First-principles data

## PbAlB2O5F in #31
r2SCAN results
formation energy per atom: -2.63 eV per atom